Computed values

| crystal | symmetry | theory | result |
|---|---|---|---|
| Ce2Pt2In | P4/mbm | DFT-r2SCAN | cell volume 229.1 Å³; number of formula units Z 2 |
| CsCl-type CoTi | - | r2SCAN+D4 | cell volume 26.50 Å³; number of atoms in the cell 2; volume per atom 13.25 Å³ |